Calculated properties

compound & symmetry & functional & result \\
\hline
Ni2Si & Pmmn & DFT-r2SCAN & elastic constant (C11) 220 GPa; elastic constant (C12) 156 GPa; elastic constant (C13) 181 GPa; elastic constant (C22) 386 GPa; elastic constant (C23) 164 GPa; elastic constant (C33) 402 GPa \\
monoclinic SrB2O4 (strontium metaborate) & P2_1/c & DFT-r2SCAN & elastic constant (C46) -29.3 GPa \\
monoclinic MnVP2O7 & C2 & r2SCAN+U & elastic constant (C44) 92.0 GPa; elastic constant (C55) 74.0 GPa; elastic constant (C66) 40.9 GPa; elastic constant (C15) -10.1 GPa; elastic constant (C25) 31.0 GPa; elastic constant (C35) 15.3 GPa \\
monoclinic ScAl3N4 & Cm & DFT-r2SCAN & elastic constant (C44) 81.3 GPa; elastic constant (C55) 76.6 GPa; elastic constant (C66) 97.7 GPa; elastic constant (C15) -25.8 GPa; elastic constant (C25) -5.7 GPa; elastic constant (C35) -6.2 GPa \\